- intermetallic MgZr2Pt2 in P4/mbm, #127, neutral Pt vacancy (VPt), 30-atom cell: PBEsol electronic DOS in a window of about ±0.4 eV centered on the Fermi energy 0.735 states/eV per atom
- scandium hafnium tantalum oxide (ScHfTaO6) in P-31c, #163: PBEsol static εr 33
- HgCr2Se4 in Fd-3m: MS2 longitudinal sound velocity 4.12 km/s, shear wave velocity 2.06 km/s, Debye characteristic temperature 242 K [observed: Debye temperature 540 K (spinel, high temperature range)]
- La4 N2 Se3 in C2/c, #15, La self-interstitial (La(i)), in the growth that favours it most: r2SCAN+rVV10 with HSE06 band edges (remark: further charges may be stable) defect formation enthalpy with the Fermi energy at midgap 0.87 eV
- Sc6BiSb5 in C2/m: r2SCAN+rVV10 worst-axis ρ0λ 51.1 ×10⁻¹⁶ Ω m²
- carbon in Fd-3m, #227, -1.5% uniaxial strain along [110], other dimensions held: HSE06 calculated energy band gap 5.3 eV [observed: C (diamond, Fd-3m): band gap 5.47 eV (undoped)]
- glassy Si28.1Ge3.4Ca2.7O65.8: r2SCAN+rVV10 (remark: a learned potential made the glass; the cells have voids) mean Z*_Ca 2.31 e, mean Z*_Ge 3.19 e, mean Z*_O -1.64 e, mean Z*_Si 3.22 e
- calcium aluminum oxide (Ca11Al14O32) in C2, #5, N substituting for O (NO), site 4c at 0.15 0.55 0.44, in the growth that favours it most: r2SCAN with HSE06 band edges defect formation enthalpy with the Fermi energy at midgap 2.52 eV